Calculated properties

We ran r²SCAN+rVV10 on C8H8CaO8 (P-1, triclinic) and found that its energy above hull is 122 meV/atom, its cohesive energy is 5.19 eV/atom and its density is 1.95 g/cm³.
We ran HSE06 on PbCu2MnCl6 (R-3, rhombohedral) and found that its sizes of the largest moments within atomic spheres (Mn) is 4.51 μB.
We ran r2SCAN on Ti5Nb5As6 (Amm2, orthorhombic) and found that its resistivity times mean free path along worst axis is 36.2 ×10⁻¹⁶ Ω m².
We ran HSE06+SOC on hole carriers in Hg2CdTe2Se (Cmc21, orthorhombic) and found that its highest power factor over relaxation time (300 K) is 4.4 ×10¹⁰ W/(m K² s), its highest power factor over relaxation time (600 K) is 13 ×10¹⁰ W/(m K² s) and its highest power factor over relaxation time (900 K) is 22 ×10¹⁰ W/(m K² s).